Task: estimate the DFT (r2SCAN) result for Ba2MgIn2 in C2/m.
Answer: optical absorption per unit volume of a small spherical particle in water between 400 and 700 nm 20 μm²/μm³ and optical absorption per unit volume of a small spherical particle in water between 700 and 1350 nm 7.7 μm²/μm³

Task: estimate the DFT (r2SCAN) result for La4Ir2Pd in C2/m.
Answer: optical absorption per unit volume of a small spherical particle in water between 400 and 700 nm 16 μm²/μm³ and optical absorption per unit volume of a small spherical particle in water between 700 and 1350 nm 6.8 μm²/μm³

Q: What does DFT (r2SCAN) give for MgRu2Al2 in P4/mbm?
A: The optical absorption per unit volume of a small spherical particle in water between 400 and 700 nm is 22 μm²/μm³ and the optical absorption per unit volume of a small spherical particle in water between 700 and 1350 nm is 5.2 μm²/μm³.

Task: estimate the DFT (r2SCAN) result for Au5Al in C2/m.
Answer: optical absorption per unit volume of a small spherical particle in water between 400 and 700 nm 26 μm²/μm³ and optical absorption per unit volume of a small spherical particle in water between 700 and 1350 nm 2.3 μm²/μm³

Task: estimate the DFT (r2SCAN) result for Sr5In9 in R-3m.
Answer: optical absorption per unit volume of a small spherical particle in water between 400 and 700 nm 16 μm²/μm³ and optical absorption per unit volume of a small spherical particle in water between 700 and 1350 nm 5.0 μm²/μm³

Task: estimate the DFT (r2SCAN) result for Pd2Pt2Cu5 in P-1.
Answer: optical absorption per unit volume of a small spherical particle in water between 400 and 700 nm 17 μm²/μm³ and optical absorption per unit volume of a small spherical particle in water between 700 and 1350 nm 4.0 μm²/μm³

Task: estimate the DFT (r2SCAN) result for Ca2NiB10 in Pbam.
Answer: optical absorption per unit volume of a small spherical particle in water between 400 and 700 nm 15 μm²/μm³ and optical absorption per unit volume of a small spherical particle in water between 700 and 1350 nm 2.6 μm²/μm³

Task: estimate the DFT (r2SCAN) result for La2NiSi3 in Fmmm.
Answer: optical absorption per unit volume of a small spherical particle in water between 400 and 700 nm 14 μm²/μm³ and optical absorption per unit volume of a small spherical particle in water between 700 and 1350 nm 5.1 μm²/μm³

Q: What does DFT (r2SCAN) give for Sc4RuPt2 in R-3m?
A: The optical absorption per unit volume of a small spherical particle in water between 400 and 700 nm is 19 μm²/μm³ and the optical absorption per unit volume of a small spherical particle in water between 700 and 1350 nm is 4.4 μm²/μm³.

Task: estimate the DFT (r2SCAN) result for LaY2InN in P4/mmm.
Answer: optical absorption per unit volume of a small spherical particle in water between 400 and 700 nm 19 μm²/μm³ and optical absorption per unit volume of a small spherical particle in water between 700 and 1350 nm 3.4 μm²/μm³

Q: What does DFT (r2SCAN) give for Sr2NiZn3Ge4 in P-4m2?
A: The optical absorption per unit volume of a small spherical particle in water between 400 and 700 nm is 19 μm²/μm³ and the optical absorption per unit volume of a small spherical particle in water between 700 and 1350 nm is 6.5 μm²/μm³.

Q: What does DFT (r2SCAN) give for Sc4Ga2O in P21/m?
A: The optical absorption per unit volume of a small spherical particle in water between 400 and 700 nm is 21 μm²/μm³ and the optical absorption per unit volume of a small spherical particle in water between 700 and 1350 nm is 5.2 μm²/μm³.